Simulation summary

formula  theory  remark  result
silicon-boron-carbon-hydrogen glass (5 at.% Si, 53 at.% B, 26 at.% C and 16 at.% H, ρ = 2.004 g/cm³)  r²SCAN+rVV10  a learned potential made the glass  harmonic specific heat at 100 K 0.205 kJ/(kg K); harmonic specific heat at 150 K 0.425 kJ/(kg K); harmonic specific heat at 200 K 0.662 kJ/(kg K); harmonic specific heat at 250 K 0.889 kJ/(kg K); harmonic specific heat at 300 K 1.09 kJ/(kg K); harmonic specific heat at 400 K 1.41 kJ/(kg K)
silicon-carbon-hydrogen glass (31 at.% Si, 51 at.% C and 18 at.% H, ρ = 2.512 g/cm³)  r²SCAN+rVV10  a learned potential made the glass  harmonic specific heat at 100 K 0.156 kJ/(kg K); harmonic specific heat at 150 K 0.325 kJ/(kg K); harmonic specific heat at 200 K 0.495 kJ/(kg K); harmonic specific heat at 250 K 0.653 kJ/(kg K); harmonic specific heat at 300 K 0.792 kJ/(kg K); harmonic specific heat at 400 K 1.01 kJ/(kg K)
Te0.49As0.21Ge0.15Se0.15 glass  r²SCAN+rVV10  a learned potential made the glass  harmonic specific heat at 100 K 0.188 kJ/(kg K); harmonic specific heat at 150 K 0.215 kJ/(kg K); harmonic specific heat at 200 K 0.228 kJ/(kg K); harmonic specific heat at 250 K 0.234 kJ/(kg K); harmonic specific heat at 300 K 0.238 kJ/(kg K); harmonic specific heat at 400 K 0.242 kJ/(kg K)
Si0.91B0.09O1.96 glass  r²SCAN+rVV10  a learned potential made the glass; the cells have voids  harmonic specific heat at 100 K 0.262 kJ/(kg K); harmonic specific heat at 150 K 0.412 kJ/(kg K); harmonic specific heat at 200 K 0.540 kJ/(kg K); harmonic specific heat at 250 K 0.648 kJ/(kg K); harmonic specific heat at 300 K 0.740 kJ/(kg K); harmonic specific heat at 400 K 0.884 kJ/(kg K)
amorphous C75B25 at 3.028 g/cm³  r²SCAN+rVV10  a learned potential made the glass; the glass is under strong stress  harmonic specific heat at 500 K 1.33 kJ/(kg K); harmonic specific heat at 600 K 1.51 kJ/(kg K)
Zn0.45In0.39W0.16O1.51 glass  r²SCAN+rVV10  a learned potential made the glass  harmonic specific heat at 500 K 0.443 kJ/(kg K); harmonic specific heat at 600 K 0.456 kJ/(kg K)